Hg3CdTe4 (Amm2) was studied in HSE12, where its unit-cell volume equals 559.7 Å³, its number of formula units Z equals 2 and its volume per atom equals 34.98 Å³.
Within MACE-MPA-0 (machine-learned potential), Fe3Pt2Co3 (R-3m) is found to have a unit-cell volume (hexagonal axes) of 311.0 Å³, a number of formula units Z of 3 and a volume per atom of 12.96 Å³.
Within mBEEF, Sr2Ag2AsPO8 (Amm2) is found to have a unit-cell volume (28 atoms) of 422.9 Å³ and a volume per atom of 15.10 Å³.
Within PBEsol, Ni3LiH4 (Pm-3m) is found to have a unit-cell volume of 48.85 Å³ and a number of formula units Z of 1.